Compound	Symmetry	Case	Method	Remark	Result	experiment
SiC	-	Ru migration by the interstitial mechanism, 4H, charge +2	RPA+ on r²SCAN's orbitals	this method missed its lab check	migration barrier (within the (0 0 1) plane) 3.38 eV	-
MgO	Fm-3m	Pt migration by the interstitial mechanism, rock-salt, charge +2	DFT-r2SCAN	-	migration barrier (in all three dimensions) 0.80 eV	-
CdGa4As4Se	R3m	Cd_i diffusion, ion charge: 2, path: the easiest	r²SCAN on a learned potential's paths	-	migration barrier 0.36 eV	-
gallium phosphide	-	selenium–vacancy pair moving on the phosphorus sublattice, q = +2	DFT-HSE06	The guest and the vacancy have formal charges of one sign, so they may repel, and be kept together only by the definition; The lowest form's or the saddle's largest moves, in the smaller cell and then in HSE06, add up to over 0.8 Å, so HSE06's value is less sure	migration barrier (in all three dimensions) 2.96 eV	-
ordered zincblende In0.5Ga0.5As	-	Cu_i diffusion, q = +1	RPA+ on HSE06's orbitals	The lowest form's or the saddle's largest moves, in the smaller cell and then in HSE06, add up to over 0.8 Å, so HSE06's value is less sure; The program warned of gap_may_close	migration barrier (within the (0 0 1) plane) 0.32 eV	-
zincblende zinc sulfide	-	Cu_i diffusion, q = +1	RPA+ on HSE06's orbitals	this method missed its lab check	migration barrier (in all three dimensions) 0.47 eV	-
silicon	-	Sn_i diffusion, q = +2	DFT-HSE06	In earlier runs, with structures that HSE06 relaxed itself, its barrier was 1.37 eV, so r2SCAN's may not suit this or the later methods	migration barrier (in all three dimensions) 1.23 eV	-
InP	-	Mn migration by the interstitial mechanism, zinc-blende, charge +2, unpaired electrons: 5	RPA+ on HSE06's orbitals	-	migration barrier (in all three dimensions) 0.86 eV	-
zincblende boron arsenide	-	Ge_i diffusion, q = +2	DFT-HSE06	In r2SCAN a form with the displaced host atom further from the guest, or the host further rearranged, lies up to 0.7 eV below the lowest compact form; this method missed its lab check	migration barrier (in all three dimensions) 1.85 eV	-
M-type gadolinium tantalate	C2/c	gadolinium diffusion via vacancies, ion charge: 3, path: the easiest	r²SCAN on a learned potential's paths	-	migration barrier 3.23 eV	-
zinc oxide	-	Ca_i diffusion, q = +2	DFT-r2SCAN	In r2SCAN a form with the displaced host atom further from the guest, or the host further rearranged, lies up to 0.3 eV below the lowest compact form; this method missed its lab check	migration barrier (within the (0 0 1) plane) 0.43 eV	-
cuprite cuprous oxide	-	Li_i diffusion, q = +1	CCSD(T) embedded in RPA+	this method missed its lab check	migration barrier (in all three dimensions) 0.07 eV	-
orthorhombic yttrium fluoride	-	Li_i diffusion, q = +1	RPA+ on HSE06's orbitals	this method missed its lab check	migration barrier (along [0 1 0]) 1.13 eV	-
C	Fd-3m	Sn migration by the interstitial mechanism, diamond-cubic, charge +2	DFT-HSE06	r2SCAN's barrier changed by -0.55 eV from the smaller supercell to the larger, so it may not be converged in the cell's size; In r2SCAN a form with the displaced host atom further from the guest, or the host further rearranged, lies up to 0.5 eV below the lowest compact form	migration barrier (in all three dimensions) 4.29 eV	-
orthorhombic disilicon dinitride oxide	-	P_i diffusion, q = -1	DFT-r2SCAN	-	migration barrier (along [0 0 1]) 1.48 eV; upper bound on the migration barrier (in all three dimensions) 3.19 eV	-
garnet YAG	-	Ga_i diffusion, q = +1	DFT-HSE06	-	migration barrier (in all three dimensions) 0.50 eV	-
ordered crystalline IGZO	-	N_i diffusion, q = -1	DFT-r2SCAN	this method missed its lab check	migration barrier (along [0 1 0]) 1.14 eV	-
Ge	-	Pd migration by the interstitial mechanism, diamond-cubic, charge 0	RPA+ on HSE06's orbitals	The program warned of gap_may_close	migration barrier (in all three dimensions) 0.06 eV	-
β-zinc molybdate	-	zinc diffusion via vacancies, ion charge: 2, path: the easiest	r²SCAN on a learned potential's paths	-	migration barrier 1.25 eV	-
tetragonal tin monoxide	-	interstitial vanadium diffusion, q = +2, unpaired electrons: 3	DFT-HSE06	-	migration barrier (within the (0 0 1) plane) 1.30 eV	-
bixbyite scandium oxide	-	fluorine–vacancy pair moving on the oxygen sublattice, q = +3	DFT-HSE06	The guest and the vacancy have formal charges of one sign, so they may repel, and be kept together only by the definition	migration barrier (in all three dimensions) 1.09 eV; top of the highest hop in which the guest moves 0.88 eV	-
BN	-	Br migration by the interstitial mechanism, zinc-blende, charge -1	CCSD(T) embedded in RPA+	this method missed its lab check	migration barrier (in all three dimensions) 4.02 eV	-
β-gallium oxide	-	indium–vacancy pair moving on the gallium sublattice, q = -3	DFT-HSE06	The r2SCAN search in the smaller supercell gave a path whose top lies 0.4 eV above this path's highest saddle in that same cell; this method missed its lab check	migration barrier (along [0 1 0]) 1.89 eV	-
zircon-type ZrSiO4	-	Cl_i diffusion, q = -1	RPA+ on r²SCAN's orbitals	In r2SCAN a form with the displaced host atom further from the guest, or the host further rearranged, lies up to 0.5 eV below the lowest compact form; this method missed its lab check	migration barrier (along [0 0 1]) 0.05 eV	-
aluminum arsenide	-	W_i diffusion, q = 0	DFT-r2SCAN	At the highest saddle the closed shell isn't the lowest electronic state; If the spin changes on the way, to 2 unpaired electrons, the barrier in r2SCAN could be as low as 2.65 eV	migration barrier (in all three dimensions) 2.93 eV	-
bixbyite indium oxide	-	F_i diffusion, q = -1	DFT-HSE06	this method missed its lab check	migration barrier (in all three dimensions) 1.78 eV	-
nickel	-	aluminum–vacancy pair moving on the nickel sublattice	DFT-r2SCAN	-	migration barrier (in all three dimensions) 1.26 eV; top of the highest hop in which the guest moves 0.80 eV; activation energy of diffusion 2.73 eV; vacancy formation energy 1.52 eV; solute-vacancy binding energy (positive if they attract) 0.05 eV	Ni (Fm-3m): activation energy of diffusion = 64 kcal/mol, or 2.78 eV (for Al, 1 at% Al)
ordered Hg0.4Cd0.6Se0.2S0.8	I-4m2	Cd_i diffusion, ion charge: 2, path: the easiest	r²SCAN+rVV10 on a learned potential's paths	-	migration barrier 0.36 eV	-
HfSiO4	-	Fe migration by the interstitial mechanism, zircon-type, charge 0, unpaired electrons: 2	RPA+ on r²SCAN's orbitals	this method missed its lab check	migration barrier (along [0 0 1]) 0.42 eV	-
Zn2SnO4	P4122	Zn migration by the interstitial mechanism, charge: 2, path: the easiest	r²SCAN on a learned potential's paths	-	migration barrier 0.39 eV	-
ZnTe	-	Sb migration by the interstitial mechanism, zinc-blende, charge -1	RPA+ on r²SCAN's orbitals	The final single points moved r2SCAN's barrier by +0.14 eV, so it depends on the k-points, or on which electronic state a run finds; this method missed its lab check	migration barrier (in all three dimensions) 0.49 eV	-
ordered zincblende Si0.5Ge0.5	-	Br_i diffusion, q = +1	CCSD(T) embedded in RPA+	At the highest saddle the closed shell isn't the lowest electronic state; The region's orbitals weren't clearly set apart from the rest in both structures, so the two regions may not be alike; The program warned of embedding_orbital_count_uncertain; not checked against measurements	migration barrier (in all three dimensions) 1.86 eV	-